## LiSrP in P4/nmm, neutral Sr monovacancy, 24-atom simulation cell, with respect to the elemental phases
SevenNet-0 (machine-learned potential) results
formation energy E_f: 2.9 eV